Calculated properties

* InAsTe3 (space group R3m, No. 160): optB86b-vdW theoretical excess of a free layer's least direct gap over its band gap 0.42 eV, depth of a free layer's highest filled level below the vacuum's 5.23 eV, step in the vacuum level across a free layer 0.38 eV, theoretical excess of a free layer's band gap over the crystal's 0.199 eV, net moment of a free layer 0 μB per nm²
* Al2Te5 (space group C2/m, No. 12): r2SCAN+rVV10 theoretical excess of a free layer's least direct gap over its band gap 0.16 eV, depth of a free layer's highest filled level below the vacuum's 5.16 eV, step in the vacuum level across a free layer 0.00 eV, theoretical excess of a free layer's band gap over the crystal's 0.41 eV, net moment of a free layer 0 μB per nm²